Calculated properties

| formula | symmetry | functional | result |
|---|---|---|---|
| I4Ir | C2/m, #12 | r2SCAN+rVV10 shifted to the HSE06 gap | theoretical offset of the absorption onset above the band gap 0.22 eV; energy at which direct absorption first reaches 10 per micrometre 2.61 eV; optical absorption coefficient for vertical transitions at a wavelength of 589 nm 0.00 per μm; maximum theoretical PV efficiency for a 0.5-micrometer-thick absorber (direct absorption only) 13.1 % |
| AgBrS3 | P-1, #2 | r2SCAN+rVV10 shifted to the HSE06 gap | theoretical offset of the absorption onset above the band gap 0.51 eV; energy at which direct absorption first reaches 10 per micrometre 3.66 eV; optical absorption coefficient for vertical transitions at a wavelength of 589 nm 0.00 per μm; maximum theoretical PV efficiency for a 0.5-micrometer-thick absorber (direct absorption only) 3.9 % |
| AsHg | R-3m, #166 | r2SCAN+rVV10 shifted to the HSE06 gap | theoretical offset of the absorption onset above the band gap 0.95 eV; energy at which direct absorption first reaches 10 per micrometre 1.69 eV; optical absorption coefficient for vertical transitions at a wavelength of 589 nm 29 per μm; maximum theoretical PV efficiency for a 0.5-micrometer-thick absorber (direct absorption only) 6.6 % |
| Th4NpS10 | I4/m | r2SCAN shifted to the HSE06 gap | theoretical offset of the absorption onset above the band gap 0.06 eV; energy at which direct absorption first reaches 10 per micrometre 4.21 eV; optical absorption coefficient for vertical transitions at a wavelength of 589 nm 0.00 per μm; maximum theoretical PV efficiency for a 0.5-micrometer-thick absorber (direct absorption only) 13.1 % |
| K3U2VTe6 | C2/m | r2SCAN+rVV10 shifted to the HSE06 gap | theoretical offset of the absorption onset above the band gap 0.02 eV; optical absorption coefficient for vertical transitions at a wavelength of 589 nm 9.0 per μm; maximum theoretical PV efficiency for a 0.5-micrometer-thick absorber (direct absorption only) 18.8 % |
| Bi2OSr4 | I4mm, #107 | r2SCAN shifted to the HSE06 gap+SOC | theoretical offset of the absorption onset above the band gap 0.21 eV; energy at which direct absorption first reaches 10 per micrometre 1.83 eV; optical absorption coefficient for vertical transitions at a wavelength of 589 nm 15 per μm; maximum theoretical PV efficiency for a 0.5-micrometer-thick absorber (direct absorption only) 24.5 % |
| Bi2Ca3 | R-3c, #167 | r2SCAN+rVV10 shifted to the HSE06 gap | theoretical offset of the absorption onset above the band gap 0.16 eV; energy at which direct absorption first reaches 10 per micrometre 2.04 eV; optical absorption coefficient for vertical transitions at a wavelength of 589 nm 13 per μm; maximum theoretical PV efficiency for a 0.5-micrometer-thick absorber (direct absorption only) 27.7 % |
| AgP3Se6 | C2 | r2SCAN+rVV10 shifted to the HSE06 gap | theoretical offset of the absorption onset above the band gap 0.50 eV; energy at which direct absorption first reaches 10 per micrometre 2.22 eV; optical absorption coefficient for vertical transitions at a wavelength of 589 nm 4.5 per μm; maximum theoretical PV efficiency for a 0.5-micrometer-thick absorber (direct absorption only) 17.2 % |